{"compound": "AlYSr2Te5", "space_group": "Cmc21, No. 36", "method": "r2SCAN+rVV10 and r2SCAN", "largest shear thickness coupling k2 [%]": 0.8, "largest clamped film e31f [C/m²]": 0.27, "largest harvesting figure [GPa]": 0.55}
{"compound": "Cr2MgO6", "space_group": "Amm2, No. 38", "method": "r2SCAN+U and HSE06", "largest shear thickness coupling k2 [%]": 5.0, "largest clamped film e31f [C/m²]": 0.38, "largest harvesting figure [GPa]": 3.5}
{"compound": "YAgSe2", "space_group": "P212121", "method": "r²SCAN", "largest shear thickness coupling k2 [%]": 0.2, "largest clamped film e31f [C/m²]": 0.12, "largest harvesting figure [GPa]": 0.1}
{"compound": "CrIn3S6", "space_group": "R3, No. 146", "method": "r2SCAN and PBEsol+U", "largest shear thickness coupling k2 [%]": 0.4, "largest clamped film e31f [C/m²]": 0.25, "largest harvesting figure [GPa]": 0.39}
{"compound": "ordered Cd0.2Zn0.8Te0.8Se0.2", "space_group": "Imm2, No. 44", "method": "r2SCAN+rVV10 and r2SCAN", "largest shear thickness coupling k2 [%]": 0.0, "largest clamped film e31f [C/m²]": 0.01, "largest harvesting figure [GPa]": 0}
{"compound": "Ba2Ti11O24", "space_group": "P1", "method": "r²SCAN", "largest shear thickness coupling k2 [%]": 1.7, "largest clamped film e31f [C/m²]": 0.98, "largest harvesting figure [GPa]": 2.9}
{"compound": "Au3La3Sb4", "space_group": "I-43d, No. 220", "method": "r2SCAN+rVV10 and r2SCAN", "largest shear thickness coupling k2 [%]": 1.8, "largest clamped film e31f [C/m²]": 0.49, "largest harvesting figure [GPa]": 1.0}
{"compound": "ZnSr2As2", "space_group": "Cmc21, No. 36", "method": "r2SCAN+rVV10 and r2SCAN", "largest shear thickness coupling k2 [%]": 19.2, "largest clamped film e31f [C/m²]": 1.37, "largest harvesting figure [GPa]": 11.2}
{"compound": "NaGe3P3", "space_group": "Pmc21, No. 26", "method": "r²SCAN", "largest shear thickness coupling k2 [%]": 2.6, "largest clamped film e31f [C/m²]": 0.30, "largest harvesting figure [GPa]": 0.93}
{"compound": "potassium diselenide (K2Se2)", "space_group": "P-62m, No. 189", "method": "r2SCAN+rVV10 and r2SCAN", "largest shear thickness coupling k2 [%]": 0.3, "largest clamped film e31f [C/m²]": 0.05, "largest harvesting figure [GPa]": 0.05}
{"compound": "ordered WSe0.5S1.5", "space_group": "Pm, No. 6", "method": "r2SCAN+rVV10 and r2SCAN", "largest shear thickness coupling k2 [%]": 1.0, "largest clamped film e31f [C/m²]": 0.43, "largest harvesting figure [GPa]": 1.6}
{"compound": "Cs2Ba2C3O9", "space_group": "I213, No. 199", "method": "r²SCAN", "largest shear thickness coupling k2 [%]": 0.0, "largest clamped film e31f [C/m²]": 0.02, "largest harvesting figure [GPa]": 0.01}
{"compound": "GaScSr2Se5", "space_group": "Cmc21, No. 36", "method": "r2SCAN+rVV10 and r2SCAN", "largest shear thickness coupling k2 [%]": 0.6, "largest clamped film e31f [C/m²]": 0.29, "largest harvesting figure [GPa]": 0.71}
{"compound": "MnCu2SiTe4", "space_group": "I-42m, No. 121", "method": "r2SCAN+rVV10 and PBEsol+U", "largest shear thickness coupling k2 [%]": 0.1, "largest clamped film e31f [C/m²]": 0.05, "largest harvesting figure [GPa]": 0.02}
{"compound": "ordered Mg0.2Cd0.8O", "space_group": "I-4, No. 82", "method": "r²SCAN", "largest shear thickness coupling k2 [%]": 19.9, "largest clamped film e31f [C/m²]": 1.08, "largest harvesting figure [GPa]": 12.4}
{"compound": "WZn2SrN4", "space_group": "I-42m, No. 121", "method": "r²SCAN", "largest shear thickness coupling k2 [%]": 1.2, "largest clamped film e31f [C/m²]": 0.42, "largest harvesting figure [GPa]": 1.3}
{"compound": "BeMgS2", "space_group": "Cm, No. 8", "method": "r²SCAN", "largest shear thickness coupling k2 [%]": 1.8, "largest clamped film e31f [C/m²]": 0.31, "largest harvesting figure [GPa]": 1.4}
{"compound": "barium trisulfide (BaS3)", "space_group": "P21212, No. 18", "method": "r2SCAN+rVV10 and r2SCAN", "largest shear thickness coupling k2 [%]": 0.2, "largest clamped film e31f [C/m²]": 0.07, "largest harvesting figure [GPa]": 0.06}
{"compound": "RuTiTe", "space_group": "F-43m, No. 216", "method": "r²SCAN", "largest shear thickness coupling k2 [%]": 13.4, "largest clamped film e31f [C/m²]": 1.93, "largest harvesting figure [GPa]": 13.4}
{"compound": "barium dodecahydro-closo-dodecaborate (BaB12H12)", "space_group": "P31c, No. 159", "method": "r²SCAN", "largest shear thickness coupling k2 [%]": 1.5, "largest clamped film e31f [C/m²]": 0.10, "largest harvesting figure [GPa]": 0.27}
{"compound": "VTiMnSe4", "space_group": "Cm, No. 8", "method": "r2SCAN+U and PBEsol+U", "largest shear thickness coupling k2 [%]": 4.1, "largest clamped film e31f [C/m²]": 0.80, "largest harvesting figure [GPa]": 3.4}
{"compound": "Y2Mo3O12", "space_group": "P-421m", "method": "r²SCAN", "largest shear thickness coupling k2 [%]": 1.2, "largest clamped film e31f [C/m²]": 0.18, "largest harvesting figure [GPa]": 0.46}
{"compound": "Y4C3", "space_group": "I-43d, No. 220", "method": "r²SCAN", "largest shear thickness coupling k2 [%]": 30.3, "largest clamped film e31f [C/m²]": 3.72, "largest harvesting figure [GPa]": 16.4}
{"compound": "Al2La6SiS14", "space_group": "P3, No. 143", "method": "r²SCAN", "largest shear thickness coupling k2 [%]": 3.5, "largest clamped film e31f [C/m²]": 0.65, "largest harvesting figure [GPa]": 2.6}
{"compound": "WAlLaO6", "space_group": "P312, No. 149", "method": "r²SCAN", "largest shear thickness coupling k2 [%]": 1.8, "largest clamped film e31f [C/m²]": 0.93, "largest harvesting figure [GPa]": 4.1}
{"compound": "barium vanadium sulfide (BaVS3)", "space_group": "Cc, No. 9", "method": "r2SCAN and HSE06", "largest shear thickness coupling k2 [%]": 3.8, "largest clamped film e31f [C/m²]": 0.40, "largest harvesting figure [GPa]": 1.3}
{"compound": "ordered Mg0.5Cd0.5S", "space_group": "Cm, No. 8", "method": "r²SCAN", "largest shear thickness coupling k2 [%]": 4.8, "largest clamped film e31f [C/m²]": 0.34, "largest harvesting figure [GPa]": 1.7}
{"compound": "TaCu3Te3Se", "space_group": "R3m, No. 160", "method": "r2SCAN+rVV10 and r2SCAN", "largest shear thickness coupling k2 [%]": 0.6, "largest clamped film e31f [C/m²]": 0.14, "largest harvesting figure [GPa]": 0.26}
{"compound": "lutetium metaphosphate (LuP3O9)", "space_group": "Cc, No. 9", "method": "r²SCAN", "largest shear thickness coupling k2 [%]": 1.0, "largest clamped film e31f [C/m²]": 0.23, "largest harvesting figure [GPa]": 1.1}